Calculated properties

With SOGGA11, we obtain for Sc2TaPt3 (space group Immm) a conventional cell volume (12 atoms) of 222.9 Å³.
Calculations on ordered PtSn0.5Si0.5 (space group #26) with PET-OMAD-S (machine-learned potential) yield a unit-cell volume (8 atoms) of 138.9 Å³.